formula  symmetry  case  method  remark  result
tetragonal Ti$_{2}$Ir$_{2}$CoCuAl$_{2}$  P$\bar{4}$m2, tetragonal  up-up-down spin configuration  HSE  doubtful  energy relative to the state initialized with parallel spins 34.84 meV per Co atom
trigonal KTlIrF$_{6}$  P$\bar{3}$1c, trigonal  -  r²SCAN  -  magnetic moment per atom 0.00 μB per atom
hexagonal Sr$_{2}$CuAuSb$_{2}$  P$\bar{6}$m2, hexagonal  -  HSE  -  calculated smallest valence-to-conduction band separation at the same k-point 0.20 eV; bandgap calculated with spin–orbit coupling (SOC) 0.00 eV
orthorhombic Sr$_{2}$YGaS$_{5}$  Cmc2$_{1}$, orthorhombic  temp. 600 K  r²SCAN  -  median group velocity of heat-carrying phonons along the direction of lowest thermal conductivity 2.0 km s⁻¹; median phonon lifetime (heat-carrying modes, minimum-κ direction) 8.3 ps
CsCl-type TmTl(111)/rhombohedral InSe(0001)  -  -  r²SCAN+rVV10  this method failed a lab check: work of separation  work per unit area to separate the interface into two free surfaces 1.56 J m-2
a-Ti$_{33.33}$O$_{66.67}$  -  titanium-site gold (Au$_{Ti}$), average over sites  HSE  this method failed its lab check; a learned potential made the glass  effective correlation energy U_eff at q = -2 -0.45 eV
orthorhombic MnSc$_{2}$TeO$_{8}$ (021)  Cmmm, orthorhombic  terminated by a half-occupied layer of O over a half-occupied layer of TeO$_{2}$, a half-occupied layer of O and Sc, from the bulk band edges  HSE  -  surface ionization potential 7.67 eV
Hf2Ga  I4/mcm  -  r²SCAN  -  plasma frequency 4.2 eV; Fermi-surface rms of the electron group velocity 0.38 ×10⁶ m/s; logarithmic moment ω$_{ln}$ of the Eliashberg function 13 meV; λ-weighted rms phonon frequency √⟨ω²⟩ 14 meV; λ⟨(ħω)²⟩ 120 meV²; phonon energy ħω where cumulative λ(ω) reaches λ/2 12 meV
kyanite-type Al$_{2}$GeO$_{5}$  P$\bar{1}$, triclinic  interstitial oxygen (O$_{i}$), defect formation energy minimized over growth conditions  r²SCAN with HSE06 band edges  -  energy of formation for net charge +2 with the electron chemical potential at the VBM 2.02 eV; energy of formation for net charge +1 with the electron chemical potential at the VBM 2.49 eV; energy of formation for net charge 0 with the electron chemical potential at the VBM 4.00 eV; energy of formation for net charge -1 with the electron chemical potential at the VBM 8.13 eV; energy of formation for net charge -2 with the electron chemical potential at the VBM 11.42 eV
tetragonal Y$_{5}$Ru$_{4}$Cu  P4/mmm, tetragonal  -  r²SCAN  -  C$_{11}$ 197 GPa; C$_{12}$ 58.6 GPa; C$_{13}$ 69.3 GPa; C$_{33}$ 158 GPa; C$_{44}$ 38.1 GPa; C$_{66}$ 37.0 GPa
orthorhombic MgGeSbAs  I2$_{1}$2$_{1}$2$_{1}$, orthorhombic  superlattice period 1 + 1  GGA-PBEsol  -  enthalpy of formation -0.11 eV atom⁻¹
monoclinic Tl2CeAg2S4  C2/m, no. 12  -  r²SCAN+rVV10  -  calculated smallest valence-to-conduction band separation at the same k-point 0.78 eV; bandgap calculated with spin–orbit coupling (SOC) 0.62 eV
tetragonal ordered La$_{2}$Mg$_{0.5}$Zn$_{2.5}$  P4/mmm, tetragonal  -  r²SCAN  -  d(log moment)/d(log volume) 3.76; modulus of hydrostatic compression 48.5 GPa
hexagonal Mg$_{2}$IrIn  P6$_{3}$/mmc, hexagonal  -  r²SCAN  -  cell volume per atom 19.2 Å³/atom
LaPrCu2O2S2  P4mm  -  r²SCAN  4f levels left out  calculated band gap E$_{g}$ 2.09 eV
CoSn  Pnma  -  r²SCAN  -  first-neighbor distance r(Co–Sn) 2.54 Å
a-Hf$_{0.85}$Al$_{0.15}$O$_{1.522}$N$_{0.269}$  -  -  r²SCAN+rVV10  a learned potential made the glass  density 8.939 g/cm^3; E-modulus 154.559 GPa; average cation coordination number 5.940; mean bond distance 2.079 Å; formation energy per atom -3.325 eV atom⁻¹
monoclinic HfZrCoSi$_{2}$  C2/m, monoclinic  -  BEEF-vdW  -  calculated band gap E$_{g}$ 0.00 eV
orthorhombic CsAgSiTe$_{3}$  P222$_{1}$, orthorhombic  -  r²SCAN+rVV10  -  magnetic moment per atom 0.00 μB per atom
Ca8Al3  P-1  (001) surface, ending in half a plane of Ca over Ca  r²SCAN  -  electron work function 2.39 eV
trigonal Ga$_{6}$P$_{5}$As  P31m, trigonal  phosphorus-site germanium (Ge$_{P}$) (site 1 of 2), 1/15 substitution  GGA-PBEsol  doubtful  substitution energy 1.48 eV
orthorhombic Ta$_{2}$Ni$_{5}$Pd$_{5}$  Pmmm, orthorhombic  uniaxially strained by -2% along [010]  optB88-vdW  -  average DOS within approximately ±0.4 eV of the Fermi level 0.762 states/eV per atom
rhombohedral Y$_{4}$RuIr$_{2}$  R$\bar{3}$m, rhombohedral  -  r²SCAN  -  modulus of elasticity in shear 39.2 GPa; E-modulus 105 GPa; Poisson's ratio 0.33; density 8.95 g/cm^3; modulus of hydrostatic compression 105 GPa; universal anisotropy factor A$_{U}$ 1.2
ScTi2Al2  P4/mbm  -  r²SCAN  -  cell volume per atom 18.3 Å³/atom
ferroelectric LiNbO3  R3c  Ta on Li's site  DD-RSH-CAM  -  0–0 transition energy for hole capture starting from charge state +3 4.66 eV; relaxation energy E$_{rel}$ (hole capture, initial charge +3) 0.82 eV; average phonon energy ⟨ħω⟩ for hole trapping at a defect of charge +3 99 meV; lower bound on the Huang–Rhys factor S for hole capture in charge state +3 8.3; classical barrier ΔE$_{b}$ for non-radiative hole capture in the +3 charge state 4.48 eV; emission maximum assuming radiative hole capture by a center of charge +3 3.84 eV
triclinic C$_{6}$H$_{8}$N$_{12}$Zn  P$\bar{1}$, triclinic  -  HSE  -  calculated band gap E$_{g}$ 4.52 eV
orthorhombic YCo$_{2}$NiZn$_{2}$  Cmmm, orthorhombic  -  r²SCAN  -  density 7.40 g/cm^3; ΔE vs. competing phases 105 meV/atom; cohesion energy 3.71 eV atom⁻¹; total density of states (TDOS) at E$_{F}$ 0.48 per eV per atom
monoclinic RbLiMgO$_{2}$  C2/m, monoclinic  -  r²SCAN shifted to the HSE06 gap  -  long-wavelength refractive index 1.68; ion-clamped dielectric constant 2.81; real refractive index (589 nm) 1.70; birefringence Δn at long wavelengths 0.034; birefringence Δn at 589 nm 0.037; Abbe number 41
hexagonal Ni$_{3}$GaSb (11$\bar{2}$4)  P$\bar{6}$m2, hexagonal  spin-paired calculation  r²SCAN  -  specific surface energy 1.63 J m-2
orthorhombic RuAlGa  Fdd2, orthorhombic  -  HSE03  doubtful: it includes the strain energy of another functional's geometry  E$_{mix}$ (ref. RuAl$_{2}$ and RuGa$_{2}$, both Fddd) -17.82 meV/atom
brannerite-type ZnV$_{2}$O$_{6}$  C2/m, monoclinic  zinc monovacancy (v$_{Zn}$)  r²SCAN with HSE06 band edges  -  ε(3+/4+) − E$_{v}$ 0.40 eV; E$_{c}$ − ε(3+/4+) 3.41 eV; ε(2+/3+) − E$_{v}$ 0.80 eV; E$_{c}$ − ε(2+/3+) 3.02 eV
monoclinic Nb$_{3}$VSe$_{10}$  Pm, monoclinic  (001) plane strained biaxially by -1%  r²SCAN+D3(BJ)  -  average DOS within approximately ±0.4 eV of the Fermi level 0.180 states/eV per atom; strain energy per atom 1.627 meV/atom; average in-plane stress (tensile positive) -0.976 GPa